DFT results

r2SCAN+rVV10 predicts that TiSe(101̄0) grown on Ru(101̄0) has a work of separation of 3.36 J/m², a shortest distance across of 2.37 Å and a contact potential of -0.925 eV. r2SCAN gives Mg₅Pd₆P (Cmmm) a shear modulus of 25.7 GPa, a Young's modulus of 71.4 GPa, a Poisson ratio of 0.39, a density of 7.13 g/cm³, a hydrostatic bulk modulus of 109 GPa and a universal anisotropy index of 7.4. r2SCAN+rVV10 predicts that NaZnInCl₆ (P3̄1c) has a hole mass (in the ab plane) of 4.4 m_e and a hole mass (along c) of 6.8 m_e. PBEsol predicts that SrCF (C2/m) has a bulk modulus of 57 GPa. r2SCAN gives Sr₃Ag₂In₉ (Immm) a permittivity at 633 nm (ε1) of -6.7 and a permittivity at 633 nm (ε2) of 26. r2SCAN + spin-orbit coupling gives p-type carriers in La₄YN₅ (I4) (remark: The undoped crystal's own electrons and holes change the coefficient by 10 μV/K or more up to 10¹⁹ per cm³ at 600 K and up to 10²⁰ at 900 K, and the second set's often at heavier doping and lower temperature too. Those values, of which some even have their sign reversed, hang on the gap, and on giving electrons and holes the same relaxation time. r2SCAN usually makes a gap too narrow. HSE06 gives these bands a gap of 0.92 eV) a Seebeck coefficient at 300 K (doping 1e+18 per cm³) of 610 μV/K, a Seebeck coefficient at 300 K (doping 1e+19 per cm³) of 415 μV/K, a Seebeck coefficient at 300 K (doping 1e+20 per cm³) of 231 μV/K and a Seebeck coefficient at 300 K (doping 1e+21 per cm³) of 78 μV/K. r2SCAN+rVV10 gives BaGd2S4 (Pnma) an elastic constant (C11) of 83.8 GPa, an elastic constant (C12) of 37.6 GPa, an elastic constant (C13) of 36.0 GPa, an elastic constant (C22) of 122 GPa, an elastic constant (C23) of 49.8 GPa and an elastic constant (C33) of 110 GPa. r2SCAN+rVV10 shifted to the HSE06 gap predicts that K₂SmHoTe₄ (P2/m) has a refractive index at 589 nm (perpendicular to the ab plane) of 2.60, a refractive index at 589 nm (along a) of 2.94 and a refractive index at 589 nm (along b) of 2.94. HSE06 predicts that the (10-14) surface of MgHgSe2 (R3m) (ending in half a plane of MgHg over Se, from the bulk band edges) has a surface ionization energy of 6.45 eV. r2SCAN gives Bi2GeO5 (Cm) (remark: signs depend on the cell's orientation) an ions' part of the Pockels coefficient (r11) of -7.23 pm/V, an ions' part of the Pockels coefficient (r33) of -4.68 pm/V, an ions' part of the Pockels coefficient (r42) of -5.73 pm/V, an ions' part of the Pockels coefficient (r31) of 4.38 pm/V, an ions' part of the Pockels coefficient (r62) of 3.54 pm/V and an ions' part of the Pockels coefficient (r13) of 1.09 pm/V. r2SCAN predicts that SrZn₂GaSi (Imm2) has a reflectance (450 nm) of 57 %, a reflectance (550 nm) of 55 %, a reflectance (633 nm) of 46 % and a reflectance (650 nm) of 45 %. r2SCAN+U gives bismuth nickel oxide (R3) a formation energy of -1.18 eV per atom. r2SCAN predicts that Ni2ZnAl2 (P4/mbm) (remark: metallic, and in good metals electrons carry most of the heat) has a bulk over shear modulus of 2.03, a longitudinal sound speed of 6.26 km/s, a transverse sound speed of 3.42 km/s, a mean sound speed of 3.81 km/s, a Debye temperature of 486 K and a minimum lattice thermal conductivity of 1.3 W/(m K). r2SCAN predicts that a random mixed crystal of ScₓIn₁₋ₓN (x = 0.631) (Fm3̄m) has a mixing energy of 33.8 meV/atom, an interaction parameter of 0.290 eV per shared site, a density of 5.94 g/cm³ and a volume above Vegard's law of 0.2 %. r2SCAN+rVV10 gives C₁₀H₁₀BrF₆N₂P (P2₁/c) an energy above hull of 221 meV/atom, a cohesive energy of 4.71 eV/atom and a density of 1.97 g/cm³. r2SCAN gives Mn2NiRhN (P4/mmm) an electrons per atom (filled shells, Mn 3d) of 5.5, a band centre from the Fermi level (filled shells, Mn 3d) of -2.83 eV, an electrons per atom (filled shells, Ni 3d) of 8.7, a band centre from the Fermi level (filled shells, Ni 3d) of -1.90 eV, an electrons per atom (filled shells, Rh 4d) of 8.6 and a band centre from the Fermi level (filled shells, Rh 4d) of -1.98 eV. r2SCAN gives ThB₄C₂ (I4/mmm) (non-spin-polarized) a volume of 8.7 Å³ per atom. r2SCAN predicts that Sr₅Pa₃O₁₂ (P6̄2m) has a log moment slope with log volume of 0.20 and a hydrostatic bulk modulus of 94.5 GPa. HSE06 + spin-orbit coupling predicts that p-type carriers in CaZnAs (C2/m) has a Seebeck coefficient at 600 K (doping 1e+18 per cm³) of 549 μV/K, a Seebeck coefficient at 600 K (doping 1e+19 per cm³) of 354 μV/K, a Seebeck coefficient at 600 K (doping 1e+20 per cm³) of 170 μV/K and a Seebeck coefficient at 600 K (doping 1e+21 per cm³) of 56 μV/K. r2SCAN+SOC predicts that Mo substituting for Ti (site 3 of 3) in MgTi5N6 (C2/m) (1 in 15) has a density of states within about 0.4 eV of the Fermi level of 0.300 states/eV per atom. r2SCAN gives BaSrBiZnO₆ (F4̄3m) a volume of 13.8 Å³ per atom. r2SCAN+U gives cobalt(II) orthovanadate (Cmc2₁) (T/K = 600) a lattice thermal conductivity of 3.5 W/(m K), an isotopically pure lattice thermal conductivity of 3.5 W/(m K), a lattice thermal conductivity in 100 nm grains of 2.8 W/(m K), a lattice thermal diffusivity of 1.0 mm²/s, an isochoric heat capacity of 3.43 MJ/(m³ K) and a heat capacity weighted anharmonic linewidth percent of frequency of 4.6. r2SCAN + spin-orbit coupling predicts that SrAgScSe₃ (P2₁/m) (remark: The undoped crystal's own electrons and holes change the coefficient by 10 μV/K or more up to 10¹⁸ per cm³ at 900 K, and the second set's often at heavier doping and lower temperature too. Those values hang on the gap, and on giving electrons and holes the same relaxation time. r2SCAN usually makes a gap too narrow. HSE06 gives these bands a gap of 1.40 eV) has a undoped carriers of each sign (600 K) of 1.1e+16 per cm³ and a undoped carriers of each sign (900 K) of 3.9e+17 per cm³. r2SCAN gives CaScNi₂Si₄ (Amm2) an elastic constant (C11) of 229 GPa, an elastic constant (C12) of 51.2 GPa, an elastic constant (C13) of 110 GPa, an elastic constant (C22) of 172 GPa, an elastic constant (C23) of 82.0 GPa and an elastic constant (C33) of 197 GPa.